Simulation summary

compound  space group  system  theory  remark  result
GeP2S6  R3  -  r²SCAN+rVV10  without LO-TO splitting  highest-frequency Γ mode without LO–TO splitting 560 cm⁻¹
Cd3In2GaSb3S3  Cm, monoclinic  -  hybrid DFT (HSE06)  -  me* 0.09 m_e
tetragonal TeO2 (110)/orthorhombic YF3 (101) heterointerface  -  -  r²SCAN+rVV10 with HSE06 band edges  -  Ev(film) - Ev(substrate) 3.84 eV; Ec(film) - Ec(substrate) -2.35 eV
BaSr2SnS4  Imma, orthorhombic  -  r²SCAN with spin–orbit coupling  -  VB spin splitting 0.00 meV; coefficient α of the SOC-induced valence-band spin splitting 0.00 eV Å; CB spin splitting 0.00 meV; spin-splitting coefficient α for conduction electrons 0.00 eV Å
BaSrAg2Te2F2  P4mm, tetragonal  -  AM05  -  harmonic mean of the directional hole effective masses 0.446 m_e
YSnOSe2  P4/nmm, tetragonal  -  r²SCAN+rVV10  -  imaginary part of the interband dielectric function at 3 eV 7.1; imaginary part of the interband dielectric function at 5 eV 8.6
Sr2CuAu4Al3  P-4m2, tetragonal  -  DFT (r2SCAN)  -  unsigned quadrupole coupling constant (QCC) of Cu 13.6 MHz; position of the highest-frequency peak in the copper NQR spectrum 6.79 MHz
brannerite-type ZnV2O6  C2/m  Si on V's site  hybrid DFT (HSE06)  further charges may be stable  ZPL position for electron capture by a center of charge 0 2.57 eV; reorganisation energy λ for electron capture by a centre of charge 0 1.28 eV; mean phonon energy ħω for electron capture at q = 0 63 meV; HR factor S, lower limit (e⁻ capture, charge state 0) 20.2; configuration-coordinate crossing-point barrier for electron capture by the 0 charge state 0.33 eV; peak emission energy Eem for electron capture at charge 0 (if radiative) 1.30 eV
PdAs2O6  Pmna, orthorhombic  -  DFT (r2SCAN)  -  distance to the convex hull 62 meV/atom; E_coh 4.02 eV per atom; density 4.35 g/cm^3
Pd2GaBi  Pmmn, orthorhombic  -  DFT (r2SCAN)  -  main component Vzz of the EFG tensor at Pd -5.23 ×10²¹ V/m²; EFG asymmetry (Pd) 0.20; unsigned quadrupole coupling constant (QCC) of Pd 83.5 MHz; position of the highest-frequency peak in the palladium NQR spectrum 24.9 MHz; main component Vzz of the EFG tensor at Ga 5.60 ×10²¹ V/m²; EFG asymmetry (Ga) 0.85
Yb5Ge4  Pnma, orthorhombic  -  DFT (r2SCAN)  -  Yb 5d partial density of states at the Fermi level per eV per Yb atom 0.19; Yb 4f partial density of states at the Fermi level per eV per Yb atom 3.65; Ge 4s partial density of states at the Fermi level per eV per Ge atom 0.004; Ge 4p partial density of states at the Fermi level per eV per Ge atom 0.20
Pr5Si3  I4/mcm, tetragonal  -  DFT (r2SCAN)  4f moments left out  fractional change in magnetic moment per fractional change in volume 1.05; modulus of hydrostatic compression 56.3 GPa